First-principles data

Within r2SCAN, Zr₆Rh₅Zn (Immm, no. 71) is found to have an interband ε2 (3 eV) of 12 and an interband ε2 (5 eV) of 13. Ag2Zn2Cl7 (C2/m) was studied in r2SCAN+rVV10, where its energy of formation equals -1.0 eV/atom.